Within GFN1-xTB (tight binding), Al2Ga3P2As3 (Cm) is found to have a unit-cell volume (20 atoms) of 451.2 Å³.
Within DFT (r2SCAN), monoclinic Ti2IrGe2 (C2/m) is found to have a unit-cell volume (20 atoms) of 321.6 Å³ and a volume per atom of 16.08 Å³.
Within DFT (PBE), monoclinic MgCd2ZnTe4 (Cm) is found to have a unit-cell volume of 546.3 Å³ and a number of formula units Z of 2.
orthorhombic Tl2PdF3Br (Amm2) was studied in AM05, where its unit-cell volume equals 319.9 Å³ and its number of formula units Z equals 2.